Computed values

PBE0 gives AlAs3Ga3P (space group #156) (-2% (0001) biaxial strain) a computed band-gap energy of 2.43 eV. r2SCAN+rVV10 gives Ac2MnRaS5 (space group #140) a VBM-referenced center of mass of the occupied S 3p partial DOS of -2.27 eV. DFT-r2SCAN gives CaCoMnSi2 (space group #119) an atomic volume of 15.8 Å³ per atom. DFT-HSE06 predicts that the F-43m CdS(110)/F-43m CdSe(110) heterojunction has a valence band offset of the film with respect to the substrate of -0.60 eV. DFT-r2SCAN gives ClK2O2 (space group #139) a ⟨q_Bader⟩(K) of 0.86 e, a ⟨q_Bader⟩(Cl) of -0.83 e and a ⟨q_Bader⟩(O) of -0.45 e. AM05 gives Cd3S2Se (space group #43) (remark: doubtful: it includes the strain energy of another functional's geometry) a formation energy per atom of -0.57 eV atom⁻¹. DFT-r2SCAN gives the NbO6PbSr2 (10-1) surface (space group #14) (remark: perhaps lowered by a distortion) an E_surf of 0.41 J/m2. DFT-r2SCAN gives Ta3B2 (space group P4/mbm) a mean CLTE (1000 K) of 6.2 ppm/°C and a mean CLTE (1300 K) of 6.3 ppm/°C. r2SCAN with HSE06 band edges predicts that a N monovacancy (V_N) in Hf3N2O3 (space group #8) (2a (0.16, 0, 0.51)) (remark: further charges may be stable) has a (3+/2+) triple donor level above the valence band of 1.59 eV, a (3+/2+) triple donor level below the conduction band of 2.83 eV, a (2+/1+) double donor level above the valence band of 2.12 eV, a (2+/1+) double donor level below the conduction band of 2.31 eV, a (1+/0) donor level above the valence band of 3.85 eV and a donor ionization energy (1+/0) of 0.57 eV. r2SCAN+rVV10 gives C10H26O6P2Sn (space group #2) a convex hull distance ΔE_hull of 101 meV/atom, an E_coh of 4.20 eV atom⁻¹, a density of 1.73 g cm⁻³ and a formation enthalpy with spin-orbit coupling of -0.519 eV atom⁻¹. r2SCAN+U+rVV10 predicts that RbSrTiBr6 (space group Cc) has a principal EFG component Vzz at the Rb site of 2.67 ×10²¹ V/m², a Rb-site field-gradient asymmetry parameter of 0.08, a magnitude of CQ(Rb) of 8.61 MHz, a highest ν_NQR(Rb) of 4.31 MHz, a principal EFG component Vzz at the Sr site of 2.57 ×10²¹ V/m² and a Sr-site field-gradient asymmetry parameter of 0.31. DFT-r2SCAN gives HfO12Sr4Zr3 (space group #2) a shortest Hf–O bond length of 2.09 angstrom, a shortest Zr–O bond length of 2.09 angstrom and a shortest Sr–O bond length of 2.52 angstrom.